First-principles data

With DFT (r2SCAN), we obtain for NbWMoCr in F-43m a density of electronic states at εF of 0.58 per eV per atom. Calculations on Gd8CrTe13Cl in Cmc2_1, No. 36 with r²SCAN+rVV10 yield a density of electronic states at εF of 0.029 per eV per atom. With DFT (r2SCAN), we obtain for BaCuZn in P-6m2, No. 187 a density of electronic states at εF of 0.64 per eV per atom. Calculations on La2RhPd2 in Amm2 with DFT (r2SCAN) yield a density of electronic states at εF of 0.51 per eV per atom. With DFT (r2SCAN), we obtain for Mg2InGa6 in Immm, No. 71 a density of electronic states at εF of 0.31 per eV per atom. Calculations on YCuGa2 in Cmmm, No. 65 with DFT (r2SCAN) yield a density of electronic states at εF of 0.45 per eV per atom. With DFT (r2SCAN), we obtain for YMg3Ni7Rh in R3m a density of electronic states at εF of 0.88 per eV per atom. Calculations on Nb5Ga in Cmmm with DFT (r2SCAN) yield a density of electronic states at εF of 0.85 per eV per atom. With DFT (r2SCAN), we obtain for Rh2CuZn3 in P4/mmm, No. 123 a density of electronic states at εF of 0.26 per eV per atom. Calculations on chromium nitride (CrN) in P-6m2, No. 187 with DFT (r2SCAN) yield a density of electronic states at εF of 0.37 per eV per atom. Calculations on CaNb2Al4 in I4/mmm, No. 139 with DFT (r2SCAN) yield a density of electronic states at εF of 0.77 per eV per atom. Calculations on Ba2ScAs2 in Ibam with r²SCAN+rVV10 yield a density of electronic states at εF of 0.41 per eV per atom. Calculations on V3Cr3B8 in Pmm2 with DFT (r2SCAN) yield a density of electronic states at εF of 0.37 per eV per atom. With DFT (r2SCAN), we obtain for CaIrSn in P4/nmm, No. 129 a density of electronic states at εF of 0.46 per eV per atom. With DFT (r2SCAN), we obtain for Y3Rh4Ge13 in Pm-3n, No. 223 a density of electronic states at εF of 0.27 per eV per atom. With r²SCAN+rVV10, we obtain for BaPd2P in I41/amd a density of electronic states at εF of 0.30 per eV per atom. Calculations on La7Ir2Sn2 in Imm2, No. 44 with DFT (r2SCAN) yield a density of electronic states at εF of 0.95 per eV per atom. Calculations on Ca2Pt2In in Immm with DFT (r2SCAN) yield a density of electronic states at εF of 0.43 per eV per atom. With DFT (r2SCAN), we obtain for Ca2Pt7GaAs3 in I-4m2, No. 119 a density of electronic states at εF of 0.33 per eV per atom. With DFT (r2SCAN), we obtain for Zr3Pd2PtAl3 in P-62m a density of electronic states at εF of 0.30 per eV per atom. Calculations on SrCaCuAl in R3m, No. 160 with r²SCAN+rVV10 yield a density of electronic states at εF of 0.74 per eV per atom. Calculations on FePt3Al in C2/c, No. 15 with DFT (r2SCAN) yield a density of electronic states at εF of 0.42 per eV per atom. Calculations on Y5PtAg4 in P4/mmm, No. 123 with DFT (r2SCAN) yield a density of electronic states at εF of 0.60 per eV per atom. With DFT (r2SCAN), we obtain for YAu4Si2 in Cmmm, No. 65 a density of electronic states at εF of 0.28 per eV per atom.